Calculated properties

Crystal, Symmetry, Theory, Remark, Net magnetic moment [μB per formula unit]
Heusler Co2SiTi, -, LDA, -, 1.53
K5CuO2(O2), C2/c, r²SCAN+U, -, 0.00
orthorhombic Sc2SnTe4, "Pnma, no. 62", r²SCAN+rVV10, -, 0.00
monoclinic Mn3O5, "C2/c, no. 15", r²SCAN+U, -, 11.00
cubic CoHfMnRh, "F-43m, no. 216", WC, another spin order may be lower, 4.92
trigonal BCd3H4K2, "P3, no. 143", r²SCAN+rVV10, -, 0.00
SnMo2O6, P21/c, r²SCAN+U+rVV10, the magnetic order is undecided, 4.00
Sr3Fe8Ge2As6, Cmm2, r2SCAN, -, 0.00